DFT results

Ba6RhAs2Cl3 (space group No. 12); r2SCAN+rVV10 shifted to the HSE06 gap; computed excess of the optical onset over the energy gap 0.03 eV; direct absorption edge (α = 10 μm⁻¹) 2.14 eV; linear absorption coefficient (direct transitions, 589 nm) 4.9 per μm; theoretical maximum power conversion efficiency of a 0.5 μm thick solar cell from direct absorption 21.5 %
BaSnBr6 (space group No. 12); r2SCAN+rVV10 shifted to the HSE06 gap; computed excess of the optical onset over the energy gap 0.70 eV; direct absorption edge (α = 10 μm⁻¹) 3.27 eV; linear absorption coefficient (direct transitions, 589 nm) 0.00 per μm; theoretical maximum power conversion efficiency of a 0.5 μm thick solar cell from direct absorption 8.5 %